{"formula": "BeGeN2", "sg": "I-42d", "case": "temperature: 300", "xc": "Boltzmann equation in the hybrid HSE06", "mean lattice thermal conductivity in HSE06 at 300 K [W/(m K)]": 82.1, "lattice thermal conductivity in its worst direction at 300 K by the Boltzmann equation in HSE06 [W/(m K)]": 77.32, "ratio of the best direction's lattice thermal conductivity to the worst's at 300 K by the Boltzmann equation in HSE06": 1.19, "mean width of the phonons, as a share of their frequency, at 300 K by the Boltzmann equation in HSE06 [%]": 0.22, "share of the lattice thermal conductivity that is tunnelling between modes at 300 K by the Boltzmann equation in HSE06 [%]": 0.36}